First-principles data

[r²SCAN] Mg5In3 (space group Cmmm, no. 65): CIELAB lightness L* = 94, redness (a*) = -1, yellowness (b*) = 0.00, C* = 1
[r²SCAN] Ce2Co4GeP3 (space group P-4m2): plasma energy = 3.08 eV, rms band velocity at the Fermi level = 3.21 ×10⁵ m/s, resistivity–mean free path product (ρλ) = 17.9 ×10⁻¹⁶ Ω m², minimum unscreened plasma frequency = 1.34 eV, maximum plasma frequency = 3.65 eV, resistivity scaling figure of merit ρλ for the best axis = 12.8 ×10⁻¹⁶ Ω m²
[r²SCAN] FePt4CuGa2 (space group P4/mmm, no. 123): reflectivity (450 nm) = 46 %, reflectivity (550 nm) = 55 %, reflectivity (633 nm) = 55 %, reflectivity (650 nm) = 56 %
[r2SCAN+U+rVV10] MnSbF2 (space group R-3m, no. 166): optical absorption per unit volume of a small spherical particle in water between 400 and 700 nm = 15 μm²/μm³, optical absorption per unit volume of a small spherical particle in water between 700 and 1350 nm = 0.49 μm²/μm³
[r²SCAN] Zn2Ga10Sn (space group Fmmm, no. 69): ε2^inter(3 eV) = 6.4, ε2^inter(5 eV) = 1.5
[r2SCAN+U] MnVO3-I: E_above_hull = 13 meV/atom, density ρ = 4.82 g cm⁻³
[r²SCAN] CaZn12 (space group I4/mmm): elastic modulus c11 = 167 GPa, elastic modulus c12 = 33.3 GPa, elastic modulus c13 = 54.7 GPa, elastic modulus c33 = 120 GPa, elastic modulus c44 = 46.2 GPa, elastic modulus c66 = 44.1 GPa
[MACE-MPA-0 (machine-learned potential)] Ba3La2Y2O9 (space group R3, no. 146): Hill shear modulus = 37.97 GPa, VRH-averaged elastic modulus E = 100.2 GPa, C11 = 153.2 GPa, C12 = 75.89 GPa, C13 = 49.58 GPa, C33 = 175.9 GPa